First-principles data

r2SCAN predicts that Na2BaV2O7 in R32 has a field gradient Vzz (Na) of 2.29 ×10²¹ V/m², a field gradient's asymmetry (Na) of 0.00, a quadrupole coupling size (Na) of 5.77 MHz, a highest NQR line (Na) of 2.88 MHz, a field gradient Vzz (Ba) of -6.68 ×10²¹ V/m² and a field gradient's asymmetry (Ba) of 0.00. HSE06 predicts that GaNi2Zn in P4/mmm has a bulk modulus of 162 GPa. MACE-MPA-0 (machine-learned potential) predicts that Sr2Ca2Sb2Se in I4/mmm has an elastic constant C44 of 8.86 GPa, a Poisson's ratio (Hill average) of 0.276, a longitudinal speed of sound in a polycrystal of 3.755 km/s, a transverse speed of sound in a polycrystal of 2.089 km/s and an elastic Debye temperature of 211.5 K. r²SCAN+SOC gives n-type carriers in ordered GaSb0.5P0.5 in P-4m2 (remark: The undoped crystal's own electrons and holes change the coefficient by 10 μV/K or more up to 10¹⁸ per cm³ at 600 K and up to 10¹⁹ at 900 K, and the second set's often at heavier doping and lower temperature too. Those values hang on the gap, and on giving electrons and holes the same relaxation time. r2SCAN usually makes a gap too narrow. HSE06 gives these bands a gap of 0.68 eV) a Seebeck coefficient at 600 K (doping 1e+18 per cm³) of -392 μV/K, a Seebeck coefficient at 600 K (doping 1e+19 per cm³) of -246 μV/K and a Seebeck coefficient at 600 K (doping 1e+20 per cm³) of -112 μV/K. r2SCAN gives Nb2Sn2O7 in C2/m a lattice constant a of 8.042 Å, a lattice constant b of 7.209 Å, a lattice constant c of 5.434 Å, a density of 5.655 g/cm³, a mean distance to the nearest neighbour of 1.927 Å and a β of the conventional cell of 93.94 °. r2SCAN gives Nb10Si6B in P-31m a states at the Fermi level of 0.39 per eV per atom. r²SCAN+rVV10 gives rhombohedral GeSb2Te4 (0001) with a rhombohedral SnSb2Te4 (0001) overlayer a work of separation of 0.34 J/m², a shortest distance across of 3.89 Å and an interface dipole of -0.01 eV. r²SCAN+rVV10 predicts that Ge–Si–Se–S glass (14 at.% Ge, 20 at.% Si, 50 at.% Se and 16 at.% S) (remark: a learned potential made the glass; this method failed its lab check; its conductivities tend to be low) has a Allen-Feldman thermal conductivity (600 K) of 0.154 W/(m K). PBEsol gives Sn3Pb2Cd3S8 in Pmm2 an energy of mixing from Pb5Sn3S8 and Cd5Sn3S8 in the Pmm2 structure of 30.68 meV/atom. In experiments on Mn2SeBr2 (phase not stated), the density is 3.92 g/cm³ (yellow-grey form, before heating to 100 C). r²SCAN+rVV10 gives Mn2SeBr2 in R-3m an energy above hull of 14 meV/atom, a cohesive energy of 3.61 eV/atom and a density of 4.89 g/cm³. r²SCAN shifted to the HSE06 gap predicts that Ca11Si9As16 in P1 has a refractive index at long wavelengths of 3.22, an electronic permittivity of 10.3, a refractive index at 589 nm of 3.84, a birefringence at long wavelengths of 0.245, a birefringence at 589 nm of 0.398 and an onset of direct absorption at 1 per μm of 1.45 eV. r²SCAN+rVV10 gives Li2SnO3 in C2/m a volume of 9.8 Å³ per atom. HSE06 gives CoSb2-type iridium pernitride a lowest optical phonon at the zone centre (negative if imaginary) of 183.7 cm⁻¹. HSE06 gives the tantalum-carbon pair (Ta_W–C_S) in tungstenite (tungsten disulfide) in P6_3/mmc a transition level above valence band (-1/-2) of 1.12 eV and a transition level below conduction band (-1/-2) of 0.38 eV. HSE06 gives trigonal dysprosium trihydride a undoped conductivity over relaxation time (a, 300 K) of 0.011 ×10¹⁸ per Ω m s, a undoped conductivity over relaxation time (a, 600 K) of 0.27 ×10¹⁸ per Ω m s, a undoped conductivity over relaxation time (a, 900 K) of 0.97 ×10¹⁸ per Ω m s, a undoped conductivity over relaxation time (c, 300 K) of 0.012 ×10¹⁸ per Ω m s, a undoped conductivity over relaxation time (c, 600 K) of 0.27 ×10¹⁸ per Ω m s and a undoped conductivity over relaxation time (c, 900 K) of 0.98 ×10¹⁸ per Ω m s. MACE-MPA-0 (machine-learned potential) predicts that a substitutional germanium impurity at the antimony site (Ge_Sb) (6-fold site) in V3CaSb4 in Fmmm (1 out of 16) has a substitution energy of 0.08 eV. HSE06 with r²SCAN's spin-orbit shift gives HfSeS/WSSe bilayer a calculated lower sheet's gap of 1.90 eV and a calculated upper sheet's gap of 1.41 eV. r²SCAN+U predicts that CaV4O20P4 in P-1 has a field gradient Vzz (Ca) of -4.89 ×10²¹ V/m², a field gradient's asymmetry (Ca) of 0.72, a quadrupole coupling size (Ca) of 4.82 MHz and a highest NQR line (Ca) of 0.976 MHz. r²SCAN+rVV10 and r²SCAN predicts that SrAs2O4 in C2 has an electron Frohlich coupling of 4.03, an electron polaron binding of 223 meV, a hole Frohlich coupling of 5.12, a hole polaron binding of 296 meV and a mean longitudinal polar phonon of 52 meV. r²SCAN+rVV10 shifted to the HSE06 gap predicts that RhTlK2Br6 in R-3 has a refractive index at long wavelengths of 2.19, an electronic permittivity of 4.81, a refractive index at 589 nm of 2.57, a birefringence at long wavelengths of 0.068, a birefringence at 589 nm of 0.177 and an onset of direct absorption at 1 per μm of 2.33 eV. r2SCAN predicts that Co4Ca3Ge4 in I-43m has a shear modulus of 47 GPa and a Young's modulus of 119 GPa. mBEEF gives C6H2B2F2Se4 in P-1 (remark: doubtful) a mean electron mass of 1.23 electron masses. r2SCAN gives a (0 1 0)-oriented surface of ordered Hf0.5Zr2.5N4 in Cm a surface energy of 2.84 J/m². r2SCAN predicts that TiSb2 in I4/mcm has an electron phonon coupling lambda of 0.10, a three lowest branches share of lambda of 25 %, a superconducting temperature of 0.00 K, a superconducting temperature anisotropic of 0.00 K, a Sommerfeld coefficient with phonon enhancement of 1.1 mJ/(K² mol of formula units) and a states of both spins at Fermi level of 0.15 per eV per atom. r²SCAN+rVV10 with HSE06 band edges gives a Ti (0001) coating on YF3 (111) an electron barrier of 2.99 eV. r2SCAN predicts that ZnRu2Sc3 in P-3m1 has a reflectance (450 nm) of 42 %, a reflectance (550 nm) of 46 %, a reflectance (633 nm) of 49 % and a reflectance (650 nm) of 49 %. r2SCAN gives TbRbP4O12 in P2_1/c an electrons per atom (filled shells, O 2p) of 5.0 and a band centre from the valence band top (filled shells, O 2p) of -2.63 eV. Experimentally, VPt3 (phase not stated) has an ordered moment of 1 μB (for V, 1.7 K, atomically ordered). PBEsol predicts that VPt3 in Pm-3m has a density of states within about 0.4 eV of the Fermi level of 1.023 states/eV per atom, a spin polarisation near the Fermi level of 65.28 %, a largest spin moment on one atom of 1.375 μB, a magnetocrystalline anisotropy (positive for an easy axis) of 0.000 meV/atom, a magnetocrystalline anisotropy per volume (positive for an easy axis) of 0.000 MJ/m³ and an orbital moment of the most magnetic element of 0.020 μB. HSE06 gives ZnNb2 in P4/nmm a lowest optical phonon at the zone centre (negative if imaginary) of 72.05 cm⁻¹. r2SCAN predicts that Li3Ca3Nd3Mg17Zn3 in R3m (no spin) has a density of 2.81 g/cm³ and a states at Fermi level of 0.56 per eV per atom. BEEF-vdW predicts that PdTi4S8 in C2/m has a density of states within about 0.4 eV of the Fermi level of 0.388 states/eV per atom. r2SCAN predicts that a (1 1 0)-oriented surface of BeCu3S4 in I-42m has an adsorption energy of whole H2O in r2SCAN of -1.18 eV.